Computed values

formula, symmetry, functional, remark, result
Na₄Ce₃PaTe₈, R3̄m, r2SCAN+rVV10, -, total magnetic moment 5.00 μB/formula unit
NiAuSb₂, P3̄m1, r²SCAN, -, net moment per formula unit 0.00 μB
RhNiAg₂, P4/mmm, WC, another spin order may be lower, total magnetization 1.01 μB per formula unit
NaPdIn₂, Fm3̄m, r²SCAN, -, total spin moment per formula unit 0.00 μB